- Sr2YAgTe4 (P2/m): DFT-r2SCAN CBM effective mass 0.40 m0
- orthorhombic Ag1 Mg3 Zn2 (Cmmm): DFT-r2SCAN DOS at E_F 0.27 per eV per atom
- triclinic As3 B4 Ga1 P1 Sb1 (P1), uniaxial ε_[100] = -2.4%, ε_⊥ = 0: DFT-PBEsol static ε_r 11.8
- cubic Co4 Cu3 La1 O12 (Im-3): r2SCAN+U rms atomic displacement of lanthanum per Cartesian direction at 298 K 0.052 Å, rms atomic displacement of copper per Cartesian direction at 298 K 0.053 Å, rms atomic displacement of cobalt per Cartesian direction at 298 K 0.048 Å, rms atomic displacement of oxygen per Cartesian direction at 298 K 0.065 Å
- rhombohedral Co3 Mo1 Ni8 (R-3m): DFT-r2SCAN K_0 214 GPa
- trigonal Co1 Cs1 I1 O6 (P312): DFT-r2SCAN EFG V_zz (O) -13.1 ×10²¹ V/m², O quadrupolar asymmetry parameter η_Q 0.91, O quadrupolar coupling magnitude 8.09 MHz, max. NQR freq. (O) 2.17 MHz
- La3Mo4O16F (P-1): DFT-r2SCAN electron occupation of the 2p subshell per oxygen atom 4.7, VBM-referenced center of mass of the occupied O 2p partial DOS -1.84 eV, electron occupation of the 2p subshell per fluorine atom 5.5, VBM-referenced center of mass of the occupied F 2p partial DOS -2.90 eV
- orthorhombic Al1 In1 S3 (Cmc21), 2D slab, 3-layer stack: r2SCAN+rVV10 cleavage energy E_cl 0.28 J m-2
- orthorhombic Al1 B2 Re2 (Cmmm): r2SCAN+rVV10 shear elastic modulus 148 GPa, Young's modulus of elasticity 383 GPa
- alpha-boron (R-3m), evaluated at temperature T = 600 K: DFT-r2SCAN a-axis phonon thermal conductivity κ_ph 32 W m-1 K-1, b-axis lattice thermal conductivity 32 W m-1 K-1, lattice thermal conductivity κ_l in the c direction 64 W m-1 K-1
- rhombohedral B1 Fe1 Y2 (R3m): r2SCAN+rVV10 avg. Bader charge (Y) 1.07 e, avg. Bader charge (Fe) -0.87 e, avg. Bader charge (B) -1.27 e
- trigonal S5 Sn3 Te3 Zr1 (P3m1): r2SCAN+D3(BJ) unit-cell edge length a 3.802 Å, lattice parameter c 25.20 Å, mass per unit volume 5.213 g/cm^3, average nearest-neighbor distance 2.675 Å, smallest first-neighbour distance of zirconium 2.552 Å, maximum distance from Zr to its first-shell neighbors 2.552 Å